First-principles data

r²SCAN run on La2Zr2O7 [C2/m], +3% biaxial strain in the (001) plane, other dimensions held finished: strain energy = 24.18 meV per atom, mean biaxial stress (tension positive) = 6.873 GPa
r²SCAN+D3(BJ) run on Au4Ag2Cd3 [C2/m], under biaxial strain of -2.4% in the (010) plane (remark: doubtful) finished: strain energy = 10.40 meV per atom
rev-vdW-DF2 run on In7GaSe4S4 [P3m1], +3% equibiaxial strain in (0001), other strain components zero finished: strain energy = 12.50 meV per atom, mean biaxial stress (tension positive) = 2.316 GPa
MACE-MPA-0+D3(BJ) (machine-learned potential) run on Mg2SnSiN4 [I-4], under biaxial strain of -3% in the (001) plane finished: strain energy = 11.12 meV per atom, mean biaxial stress (tension positive) = -4.913 GPa
r²SCAN run on TiSi3C4 [Amm2], under biaxial strain of +2% in the (001) plane finished: strain energy = 9.309 meV per atom, mean biaxial stress (tension positive) = 6.694 GPa
SevenNet-0 (machine-learned potential) run on Mn3Fe2Co2 [R3m], under biaxial strain of +1% in the (0001) plane finished: strain energy = 2.834 meV per atom, mean biaxial stress (tension positive) = 4.053 GPa
r²SCAN run on CaPbHf2O6 [Imm2], +3% equibiaxial strain in (100), other strain components zero (remark: doubtful: two programs disagree under PBEsol) finished: strain energy = 29.00 meV per atom
SevenNet-l3i5 (machine-learned potential) run on Y2O2Te [I4/mmm], uniaxial [100] strain of +1.6%, laterally clamped finished: strain energy = 2.328 meV per atom, tension-positive uniaxial stress = 2.352 GPa